crystal	symmetry	system	theory	remark	result
non-crystalline HfO2–Al2O3–SiO2–Y2O3 (40.8 mol% HfO2, 19.7 mol% Al2O3, 27.6 mol% SiO2, 11.8 mol% Y2O3)	-	-	r2SCAN+rVV10	a learned potential made the glass	ρ 5.45 g/cc
PtSe	R3m	+1% biaxial strain in the (0001) plane	PET-OMAD-S (machine-learned potential)	-	lowest optical phonon frequency at Γ (imaginary shown as negative) 74.78 cm-1
Pb(SH)2	Pm	-	r²SCAN	-	V/N 21 Å^3/atom
Ba2AgSi	R3m	-	r2SCAN+rVV10	-	number of 5p electrons per barium atom in filled states 6.0; centre of gravity of the occupied Ba 5p states with respect to the Fermi energy -14.26 eV; number of 4d electrons per silver atom in filled states 9.8; centre of gravity of the occupied Ag 4d states with respect to the Fermi energy -5.22 eV; number of 3p electrons per silicon atom in filled states 4.0; centre of gravity of the occupied Si 3p states with respect to the Fermi energy -1.68 eV
BiTaO4	#2	substitutional Li impurity at the Bi site (site 2 of 2), substitution level 1/4	GGA-PBEsol	-	substitutional energy 1.7 eV
ZnInGaO4	#160	substitutional Sn impurity at the Zn site, optimal growth conditions for forming the defect	r2SCAN with HSE06 band edges	further charges may be stable	E_form at the VBM (q = +2) -4.69 eV; E_form at the VBM (q = +1) -1.79 eV
Li2In2SiS6	#9	CB electrons	r2SCAN+SOC	-	absolute Seebeck coefficient S(T = 900 K) at doping level N = 1e+18 cm⁻³ -534 μV K⁻¹; absolute Seebeck coefficient S(T = 900 K) at doping level N = 1e+19 cm⁻³ -338 μV K⁻¹; absolute Seebeck coefficient S(T = 900 K) at doping level N = 1e+20 cm⁻³ -157 μV K⁻¹
AgCoF5	#15	-	r2SCAN+U	-	average Bader volume of Ag 16.0 Å^3; average Bader volume of Co 7.2 Å^3; average Bader volume of F 14.4 Å^3
CuNiI4	C2	-	HSE	-	theoretical minimum vertical gap between the valence and conduction bands 1.13 eV
Ti3Zn7	#12	-	r²SCAN	-	total magnetic moment per atom 0.0 μ_B/atom
wurtzite ZnO	-	substitutional Rh impurity at the Zn site	HSE	-	zero-phonon line energy E_ZPL for capture of an electron by the defect with charge +1 1.34 eV; relaxation energy E_rel (electron capture, initial charge +1) 1.08 eV; average phonon energy for electron capture in charge state +1 63 meV; Huang–Rhys factor (lower bound) for electron capture in the +1 charge state 17.1; classical energy barrier to non-radiative electron capture by the defect in charge state +1 0.02 eV
Co3Te8	R-3	-	r²SCAN	-	bulk elastic modulus 56 GPa